DFT results

r2SCAN+rVV10 with HSE06 band edges predicts that the point defect Va_As in As1 Bi2 S2 [C2/m] has a (+/0) charge transition level above the VBM of 0.40 eV, a (+/0) charge transition level below the CBM of 0.27 eV, a (0/−) charge transition level above the VBM of 0.47 eV and a (0/−) charge transition level below the CBM of 0.21 eV.
mBEEF predicts that Be1 S2 Zn1 [P-4m2] has a mean atomic volume of 16.9 Å³/atom.
r2SCAN meta-GGA gives Al1 Ga2 Ti9 [P4/mmm] (remark: metallic, and in good metals electrons carry most of the heat) a K/μ of 1.67, a longitudinal wave speed c_L of 6.30 km/s, a shear sound velocity of 3.64 km/s, a Debye velocity of 4.04 km/s, a Debye temperature T_D of 474 K and a theoretical minimum κ_L of 1.2 W/m·K.
r2SCAN+U, scaled to measurement gives KMg4(PO4)3 [Pnnm] a Mn²⁺ emission energy (r2SCAN+U) of 1.98 eV.
r2SCAN+rVV10 predicts that Au1 Cl4 Tl1 [C2/c] has a Tl 6s PDOS per atom integrated over occupied states of 2.0, a thallium 6s band centre (filled states only, valence band top at zero) of -2.63 eV, a Tl 6p PDOS per atom integrated over occupied states of 0.7, an Au 5d PDOS per atom integrated over occupied states of 9.0, a gold 5d band centre (filled states only, valence band top at zero) of -3.93 eV and a Cl 3p PDOS per atom integrated over occupied states of 5.3.
r2SCAN+SOC predicts that Te3 Tl2 [C2/c] (remark: The undoped crystal's own electrons and holes change the coefficient by 10 μV/K or more up to 10¹⁸ per cm³ at 600 K and up to 10¹⁹ at 900 K, and the second set's often at heavier doping and lower temperature too. Those values, of which some even have their sign reversed, hang on the gap, and on giving electrons and holes the same relaxation time. r2SCAN usually makes a gap too narrow. HSE06 gives these bands a gap of 0.68 eV) has an intrinsic Seebeck coefficient along the least conductive principal axis at 300 K of 452 μV/K, an intrinsic Seebeck coefficient along the least conductive principal axis at 600 K of 108 μV/K and an intrinsic Seebeck coefficient along the least conductive principal axis at 900 K of -205 μV/K.
r2SCAN+rVV10 gives KGd2AgSe4 [Cmcm] a maximum sphere-projected spin moment of 6.99 Bohr magnetons and an energy by which the best altermagnetic configuration is favored over the best non-altermagnetic one of -3.3 meV per magnetic atom.
r2SCAN meta-GGA predicts that Al1 B1 In2 N4 [I-4] (uniaxial strain ∥ [110]: +2%) has a mean atomic volume of 11.3 Å³/atom.
r2SCAN+rVV10 gives Br2 Hg1 I2 In4 [C2/m] an iodine 5p band centre (filled states only, valence band top at zero) of -3.27 eV, a Br 4p PDOS per atom integrated over occupied states of 5.3 and a bromine 4p band centre (filled states only, valence band top at zero) of -3.97 eV.
r2SCAN meta-GGA predicts that C1 In2 Ni6 [Fm-3m] has a bulk elastic modulus of 180 GPa.
r2SCAN+U+rVV10 shifted to the HSE06 gap gives Br5 K1 Mn1 [P-1] a calculated energy difference ΔE (absorption onset minus band gap) of 0.17 eV, a threshold energy for direct absorption of 10 per micrometer of 1.79 eV, a 589 nm absorption coefficient due to k-conserving transitions of 21 per μm and an ideal PCE at 0.5 μm absorber thickness (direct transitions only) of 28.2 %.
r2SCAN+rVV10 with HSE06 band edges predicts that the point defect Va_P in Al2 Ba2 Ca1 P4 [C2/m] (4i, frac. coords. 0.47 0 0.25, growth conditions minimizing the defect's E_form) (remark: further charges may be stable) has a ΔH_f (E_F = E_VBM + E_g/2) of 0.24 eV.
r2SCAN meta-GGA predicts that Ru1 Sn1 Ti1 V1 [F-43m] has an E_form of -0.49 eV per atom.
HSE06 hybrid DFT gives Al1 Mg3 N3 [P4/mmm] a lowest optical phonon frequency at Γ (imaginary shown as negative) of 135.2 cm⁻¹.
rVV10+U predicts that ordered Cd0.5Zn0.5S [P-4m2] (under an applied pressure of 0.5 GPa) has a mean atomic volume of 22.7 Å³/atom.
r2SCAN+U gives O4 Sc1 W1 [P2/c] a maximum local moment m_max of 0.40 Bohr magnetons, a μ_0M of 0.00 T and an energy of the lowest non-ferromagnetic order relative to the ferromagnetic state of -9.9 meV per magnetic atom.
r2SCAN meta-GGA gives C3 Ho2 O9 [I2_13] a Ho 5d PDOS per atom integrated over occupied states of 1.1, a holmium 5d band centre (filled states only, valence band top at zero) of -3.03 eV, a C 2p PDOS per atom integrated over occupied states of 1.4, a carbon 2p band centre (filled states only, valence band top at zero) of -5.24 eV, an O 2p PDOS per atom integrated over occupied states of 4.7 and an oxygen 2p band centre (filled states only, valence band top at zero) of -2.52 eV.
r2SCAN+rVV10 predicts that Sb1 Zr1 [P6_3/mmc] has an electronic density of states at the Fermi level N(E_F) of 0.65 per eV per atom.
r2SCAN+SOC gives the (110) face of In3 Te1 [P4/mmm] (slab thickness = 11.1 Å) a work function φ of 4.11 eV.
r2SCAN+rVV10 predicts that Pnma SrTa2O6(101) on P-3m1 SnS2(0001) has an ideal work of separation (W_sep) of 0.324 J/m², a shortest nearest-neighbour distance across the interface of 2.95 Å and an interfacial dipole of -0.376 eV.
HSE06 hybrid DFT gives the (100) face of As2 Hf1 Ti2 Zr1 [I4mm] (slab thickness = 3.7 Å) a density of states N(E) averaged over approximately E_F ± 0.2 eV of 0.921 states/eV per atom.
r2SCAN meta-GGA gives Ti3N4 [C2/m] a magnetic moment of 0.00 μB/atom.
r2SCAN meta-GGA gives Ag2In8Ga3 [Cmmm] a ρλ figure of merit along the worst transport axis of 15.2 ×10⁻¹⁶ Ω m².
r2SCAN+rVV10 gives Br6 K2 Te1 [P4/mnc] an electron effective mass m_n* (density of states) of 1.6 m₀, an effective DOS N_c (T = 300 K) of 5.3e+19 per cm³, a spacing of the two lowest CBs of 0.00 eV, a hole mass of 1.9 m₀, a DOS effective mass m*_DOS (holes) of 6.1 m₀ and a N_V (300 K) of 3.8e+20 per cm³.
MS2 predicts that B6 Ta2 W1 [R-3m] has a density of states N(E) averaged over approximately E_F ± 0.4 eV of 0.339 states/eV per atom and an enthalpy of mixing ΔH_mix from the P6/mmm end members TaB2 and WB2 of -0.764 meV per atom.
r2SCAN+U gives La12 Ni6 O25 [C222] a shear elastic modulus of 66.7 GPa, a Young's modulus (Y) of 174 GPa, a Poisson's ratio ν of 0.30, a ρ of 7.01 g/cc, a bulk modulus of 146 GPa and a universal elastic anisotropy index of 0.62.
HSE06 hybrid DFT predicts that tetrarooseveltite (BiAsO4) has a lowest optical phonon frequency at Γ (imaginary shown as negative) of 68.56 cm⁻¹.
r2SCAN meta-GGA predicts that B4 V1 Zr1 [P6/mmm] has a L* value of 75, a colour parameter a* of 1, a CIELAB yellow-blue coordinate b* of 3 and a CIELAB chroma C* of 4.
AMSET without the carriers' screening of phonons (r2SCAN's bands fitted to HSE06's, with spin-orbit coupling) gives C3 Lu3 Y1 [R3c] (temperature: 600, bands: hse06, carriers: holes, doping: 19) an AMSET hole drift mobility at T = 600 K of 49 cm2/V·s, a second-best-axis μ_p at 600 K computed with AMSET of 51 cm2/V·s, a relative contribution of polar optical phonons to hole scattering in the pure crystal at 600 K of 96 %, a hole POP scattering rate at 600 K (undoped crystal) of 99.8 per ps, a hole mobility at p = 10¹⁹ cm⁻³ and 600 K (AMSET) of 45 cm2/V·s and a σ (p = 10¹⁹ cm⁻³, 600 K, AMSET) of 72 S/cm.
DFT (PBEsol) gives LiCl [P63mc] a total energy with respect to the NaCl-type structure of 15.92 meV per atom.
PBEsol on HSE06 bands+SOC predicts that holes in wurtzite GaN [P63mc] has an a-axis conductivity mass at 300 K of 1.4 m₀ and an inertial (conductivity) effective mass parallel to c at 300 K of 1.7 m₀.
r2SCAN meta-GGA gives TiCoPdGa [F-43m] an imaginary part of the interband dielectric function at 3 eV of 19 and an imaginary part of the interband dielectric function at 5 eV of 12.